First-principles data

## tetragonal Nb2Fe [I4/mcm, #140]
SevenNet-l3i5 (machine-learned potential) results
unit-cell volume (Z = 4): 192.5 Å³

## CuAu-ordered In0.5Ga0.5P [P-4m2, #115]
HSE06 results
cell volume (4 atoms): 91.68 Å³